At the r2SCAN level, PIO4 (I-4, tetragonal) shows a magnetic moment per atom of 0.00 μB/atom.
According to DD-RSH-CAM, an Al interstitial (Al_{i}) in Al2S3 (I4_1/amd, tetragonal) has a transition level (+1/+3) above E_v of 2.26 eV and a transition level (+1/+3) below E_c of 0.81 eV.
According to r2SCAN+U, BaTi6O12 (C2/m, monoclinic) has a density-of-states mass of conduction electrons of 5.3 m_e, an effective DOS N_c (T = 300 K) of 3.1e+20 cm⁻³, a splitting between the lowest CB and the next like-spin CB of 0.00 eV, a ΔE from CBM to opposite-spin CBM of 0.18 eV, a hole mass of 7.4 m_e and a hole DOS effective mass of 8.1 m_e.
At the r2SCAN level, NdFe4Sb12 (Im-3) shows a shortest Fe–Sb distance of 2.56 Å and a shortest Nd–Sb distance of 3.41 Å.